Task: estimate the DFT-r2SCAN result for Cu2In [R3m, No. 160].
Answer: unit cell volume (hexagonal axes, 9 atoms) 140.1 Å³

Q: What does PET-OMat-S (machine-learned potential) give for rhombohedral Bi [R-3m]?
A: The unit cell volume (hexagonal axes, 6 atoms) is 220.1 Å³.

Q: What does SCAN give for α-Ge?
A: The unit cell volume (8 atoms) is 182.3 Å³.

Task: estimate the SOGGA11 result for SrMgIn2 [Fm-3m, No. 225].
Answer: unit cell volume 483.1 Å³, number of formula units Z 4 and volume per atom 30.20 Å³

Task: estimate the PET-MAD-S 1.6+D3(BJ) (machine-learned potential) result for Po3Sb2 [R-3m, No. 166].
Answer: unit cell volume (hexagonal axes) 508.0 Å³ and number of formula units Z 3

Task: estimate the DFT-r2SCAN result for Ta5Ru [Cmmm, No. 65].
Answer: unit cell volume (12 atoms) 206.1 Å³ and volume per atom 17.18 Å³

Task: estimate the r2SCAN+rVV10 result for Bi2Sb3P3 [P1, No. 1].
Answer: unit cell volume (64 atoms) 1813 Å³ and volume per atom 28.33 Å³

Task: estimate the DFT-r2SCAN result for V2SiO4 [Pnma, No. 62].
Answer: unit cell volume 305.5 Å³, number of formula units Z 4 and volume per atom 10.91 Å³

Q: What does DFT-r2SCAN give for CaB4O7 [Cmcm, No. 63]?
A: The unit cell volume is 398.2 Å³ and the number of formula units Z is 4.

Q: What does DFT-HSE06 give for Co5IrNi3 [P31m] (remark: doubtful: the cell isn't fully relaxed)?
A: The unit cell volume (9 atoms) is 109.5 Å³.

Q: What does DFT-HSE06 give for Ba2MgS3 [P-3m1, No. 164]?
A: The unit cell volume (6 atoms) is 163.0 Å³ and the volume per atom is 27.17 Å³.

Q: What does DFT-r2SCAN give for RhNiAl2 [Fm-3m]?
A: The unit cell volume (16 atoms) is 201.7 Å³.

Task: estimate the DFT (LDA) result for Cr2AuSe4 [Fd-3m, No. 227].
Answer: unit cell volume (Z = 8) 1115 Å³

Q: What does DFT-PBEsol give for AlBP2 [R3m, No. 160]?
A: The unit cell volume (hexagonal axes) is 190.0 Å³, the number of formula units Z is 3 and the volume per atom is 15.84 Å³.

Q: What does DFT-r2SCAN give for Ba24RhSn7O40 [I-4]?
A: The unit cell volume (144 atoms) is 2743 Å³ and the volume per atom is 19.05 Å³.

Q: What does SevenNet-0 (machine-learned potential) give for NaAg4As2 [R-3m, No. 166]?
A: The unit cell volume (hexagonal axes) is 437.3 Å³, the number of atoms in the cell is 21 and the volume per atom is 20.82 Å³.